{"compound": "YScAl6", "space_group": "P4/mmm", "method": "r²SCAN", "logarithmic moment ω_log of the Eliashberg spectral function at the r2SCAN level [meV]": 26.4, "electron–phonon coupling constant times mean square phonon energy in r2SCAN [meV²]": 198}
{"compound": "Sc8AsSe7", "space_group": "Fm-3m", "method": "r²SCAN", "logarithmic moment ω_log of the Eliashberg spectral function at the r2SCAN level [meV]": 15.8, "clean-limit London penetration depth (r2SCAN) [nm]": 59, "clean-limit coherence length (r2SCAN) [nm]": 229, "Fermi-surface variation of the superconducting energy gap Δ calculated with r2SCAN [%]": 67, "electron–phonon coupling constant times mean square phonon energy in r2SCAN [meV²]": 176}